alpha″-Fe8N | GGA-PBEsol | 300 K current-weighted mean free path of conduction electrons 5.2 nm | current polarization (j_maj − j_min)/(j_maj + j_min) 48 %
C15 YCo2 | GGA-PBEsol | 300 K current-weighted mean free path of conduction electrons 5.4 nm | current polarization (j_maj − j_min)/(j_maj + j_min) 61 %